Formula; Space group; Case; Theory; Remark; Result
Pd3 Si1; Pnma, No. 62; hole transport; r²SCAN + SOC; The undoped crystal's own electrons and holes change the coefficient by 10 μV/K or more up to 10²¹ per cm³ at 300 K, up to 10²¹ at 600 K and up to 10²¹ at 900 K, and the second set's often at heavier doping and lower temperature too. Those values, of which some even have their sign reversed, hang on the overlap, and on giving electrons and holes the same relaxation time; "Seebeck coefficient at 600 K (doping 1e+18 per cm³) -1 μV/K; Seebeck coefficient at 600 K (doping 1e+19 per cm³) -1 μV/K; Seebeck coefficient at 600 K (doping 1e+20 per cm³) 0 μV/K; Seebeck coefficient at 600 K (doping 1e+21 per cm³) 11 μV/K"
Sc4Ir2Rh; R-3m; (0001) surface, 7.3 Å film; DFT (PBEsol); -; density of states within about 0.2 eV of the Fermi level 0.587 states/eV per atom
cubic SrTiO3; Pm-3m; +1.5% shear strain between [001] and [110]; r2SCAN meta-GGA; -; "median energy of the optical transitions 6.210 eV; energy relative to the unstrained cell 1.017 meV/atom; shear stress 1.825 GPa"
Co2 O6 Pd1 Rh1; R3, No. 146; -; r²SCAN+U; -; theoretical least direct gap 1.02 eV
Cr3Cl5F; Cmmm; -; HSE06 hybrid DFT; -; theoretical band gap 3.3 eV
Bi6GeTe3Se2; C2/m; -; DFT (PBEsol); -; volume 29 Å³/atom
C3 Cl3 Cs1 O3 Os1; P2_1/c, No. 14; -; r2SCAN meta-GGA; -; elastic constant (C46) -0.2 GPa
Cd1 O2 Zn1; Cmc2_1, No. 36; -; HSE06 hybrid DFT; -; "theoretical least direct gap 1.39 eV; theoretical band gap with spin-orbit coupling 1.35 eV"
Cu1 La3 S7 Si1; P6_3, No. 173; -; HSE06 hybrid DFT; -; "theoretical least direct gap 2.81 eV; theoretical band gap with spin-orbit coupling 2.64 eV"
Ba1 Pd1 Sb2; Cmcm, No. 63; -; PBEsol + SOC; -; "resistivity rise at 300 K 0.34 % per K; resistivity at 77 K 8.4 μΩ cm; resistivity of 8nm wire along best of three axes at 300 K 40 μΩ cm; current weighted mean free path at 300 K 7.4 nm; Drude lifetime at 300 K 11 fs; electronic thermal conductivity by Wiedemann Franz at 300 K 19 W/(m K)"
Al2 Cl8 Cu1 K1; R-3, No. 148; -; r²SCAN+rVV10 shifted to the HSE06 gap; -; "refractive index at long wavelengths 1.70; electronic permittivity 2.90; refractive index at 589 nm 1.72; birefringence at long wavelengths 0.007; birefringence at 589 nm 0.008; Abbe number 49"
Sb1 Sc2 Se1; R-3m, No. 166; -; N12; -; density of states within about 0.4 eV of the Fermi level 0.510 states/eV per atom